First-principles data

trigonal Bi₅GaSe₄Te₅ (P3m1) / PBE+D3(BJ) / unit cell volume (15 atoms): 447.5 Å³ / volume per atom: 29.83 Å³
CaRe2Ru2B4 (P-4) / DFT-PBE / unit cell volume (18 atoms): 229.0 Å³ / volume per atom: 12.72 Å³
MgBe3S3Se (Pmm2) / DFT-r2SCAN / unit cell volume: 136.0 Å³ / number of atoms in the cell: 8
monoclinic InGa₇Al₂As₂Sb₈ (Pm) / N12 / unit cell volume (20 atoms): 559.9 Å³
Be5CN2 (I-4m2) / DFT-r2SCAN / unit cell volume (16 atoms): 109.1 Å³
V3Co2Ni3Pt4 (I-4m2) / DFT-r2SCAN / unit cell volume: 307.0 Å³ / number of formula units Z: 2 / volume per atom: 12.79 Å³
rock-salt BiSe / DFT-PBE / unit cell volume (8 atoms): 234.1 Å³
orthorhombic IrSn₂ (Cmce) / DFT-r2SCAN / unit cell volume: 494.4 Å³ / number of atoms in the cell: 24
tetragonal Ti₂RuB₂ (P4/mbm) / DFT-r2SCAN / unit cell volume: 108.8 Å³ / number of atoms in the cell: 10 / volume per atom: 10.88 Å³
Sr2F5 (Ibam) / DFT-r2SCAN / unit cell volume: 391.7 Å³ / number of formula units Z: 4 / volume per atom: 13.99 Å³
trigonal ordered In₀.₇₅Ga₀.₂₅Se (P3m1) / PBE+D3(BJ) / unit cell volume: 448.6 Å³ / number of atoms in the cell: 16 / volume per atom: 28.04 Å³
tetragonal TiAuAg₂ (P4/mmm) / SevenNet-0 (machine-learned potential) (remark: doubtful: it relaxed to a cell whose proportions differ from the given one's by over 8%) / unit cell volume (Z = 1): 70.93 Å³ / volume per atom: 17.73 Å³
tetragonal SrMg₂P₂ (I4/mmm) / DFT-PBEsol / unit cell volume (Z = 2): 220.3 Å³
hexagonal close-packed Ni / DFT-PBEsol / unit cell volume (2 atoms): 20.84 Å³
trigonal LaHfNbO₆ (P312) / DFT-PBE / unit cell volume (9 atoms): 131.0 Å³
orthorhombic Fe₂NiPt₂ (Imm2) / DFT-r2SCAN / unit cell volume: 132.9 Å³ / number of atoms in the cell: 10 / volume per atom: 13.29 Å³
tetragonal Ba₂Ca₂SbBiSe (I4mm) / DFT-PBEsol / unit cell volume (Z = 2): 509.8 Å³
Mg4Se3S (R3m) / r²SCAN+rVV10 / unit cell volume (hexagonal axes, 24 atoms): 602.9 Å³
BaFe9As2P3 (P63/mmc) / DFT-PBE / unit cell volume: 418.8 Å³ / number of atoms in the cell: 30 / volume per atom: 13.96 Å³
tetragonal VO (P4/nmm) / SevenNet-l3i5 (machine-learned potential) (remark: doubtful: it relaxed to a cell whose proportions differ from the given one's by over 8%) / unit cell volume (4 atoms): 42.92 Å³
tetragonal TaPd₂Pt (I4/mmm) / DFT-r2SCAN / unit cell volume: 122.6 Å³ / number of formula units Z: 2 / volume per atom: 15.33 Å³
hexagonal MgBe₃O₄ (P6₃mc) / DFT-r2SCAN / unit cell volume: 127.8 Å³ / number of formula units Z: 2
trigonal In₃AlP₄ (P3m1) / GFN1-xTB (tight binding) / unit cell volume: 201.3 Å³ / number of formula units Z: 1 / volume per atom: 25.17 Å³
orthorhombic Cs₂Ca₂H₂ClF₃ (Fmmm) / DFT-r2SCAN / unit cell volume (40 atoms): 845.5 Å³